First-principles data

Calculations on triclinic Hf7ZrO16 (P-1) with r2SCAN yield a shear modulus of 102 GPa and a Young's modulus of 262 GPa. With r2SCAN, we obtain for tetragonal Ga4GeSb2Te(102) surface (I-42m) a surface energy of 0.59 J/m². Calculations on thortveitite-type cadmium pyroarsenate with HSE06, on the structure from r2SCANh yield an electronic permittivity in HSE06 of 3.20. Calculations on monoclinic Pt2CuZn6 (C2/m) with r2SCAN yield a shear modulus of 46.5 GPa, a Young's modulus of 126 GPa, a Poisson ratio of 0.36, a density of 11.4 g/cm³, a hydrostatic bulk modulus of 146 GPa and a universal anisotropy index of 2.0. With r2SCAN, we obtain for CuAlTeO6 (P42nm) a calculated least direct gap slope with log volume of -4.29 eV, a log moment slope with log volume of -0.10 and a hydrostatic bulk modulus of 208 GPa. With r2SCAN, we obtain for tetragonal Nb5Ge3 a highest mode slope of 2.6 cm-1/GPa, a highest mode Gruneisen parameter of 1.58, a least Gruneisen parameter of modes from 50 cm-1 of 1.2 and a bulk modulus of 193 GPa. With r2SCAN, we obtain for ZnBe3O4 (I-42m) (at 300 K) a lattice thermal conductivity within one 100 nm grain (a) of 19 W/(m K), a lattice thermal conductivity within one 100 nm grain (b) of 19 W/(m K) and a lattice thermal conductivity within one 100 nm grain (c) of 18 W/(m K). With r2SCAN+U+rVV10, we obtain for monoclinic CoMn2O6 (C2/m) an energy above hull of 122 meV/atom and a density of 4.75 g/cm³. Calculations on orthorhombic Sn2OBrF (Cmme) with r2SCAN shifted to the HSE06 gap yield a calculated onset above band gap of 0.33 eV, an onset of direct absorption at 10 per μm of 3.68 eV, a direct absorption at 589 nm of 0.00 per μm and an efficiency of an ideal solar cell 0.5 μm thick by direct absorption of 6.5 %. With r2SCAN+rVV10, we obtain for BeCd3S2Se2 (R3m) (+1% biaxial strain in the (10-10) plane) a volume of 24.0 Å³ per atom. Calculations on BaPdO3 (P63mc) (-2.4% uniaxial strain along [11-20]) with PBEsol+DMFT yield a largest lasting moment of a d shell in the paramagnet of 0.006 μB and a largest instantaneous moment of a d shell of 1.109 μB. With r2SCAN, we obtain for monoclinic Co4Ni8Rh (C2/m) an electrons per atom (filled shells, Co 3d) of 7.7, a band centre from the Fermi level (filled shells, Co 3d) of -2.94 eV, an electrons per atom (filled shells, Ni 3d) of 8.8, a band centre from the Fermi level (filled shells, Ni 3d) of -2.38 eV, an electrons per atom (filled shells, Rh 4d) of 8.4 and a band centre from the Fermi level (filled shells, Rh 4d) of -3.40 eV. Calculations on monoclinic Ru8Ge (C2/m) with r2SCAN yield a volume of 13.8 Å³ per atom. With PET-OMat-S+D3(BJ) (machine-learned potential), we obtain for orthorhombic SnAsSe (Pnna) a shear modulus (Hill average) of 13.63 GPa, a Young's modulus (Hill average) of 34.67 GPa, a highest zone-centre vibration of the computed cell of 252.2 cm⁻¹ and a Poisson's ratio (Hill average) of 0.271. With r2SCAN, we obtain for orthorhombic CaMgPd (Pnma) an elastic constant (C11) of 85.1 GPa, an elastic constant (C12) of 41.8 GPa, an elastic constant (C13) of 34.5 GPa, an elastic constant (C22) of 75.9 GPa, an elastic constant (C23) of 48.6 GPa and an elastic constant (C33) of 81.5 GPa. Calculations on orthorhombic SrCa2Te3(010) surface (Immm) (16.1 Å film) with HSE03 yield a surface ionization energy of 4.92 eV.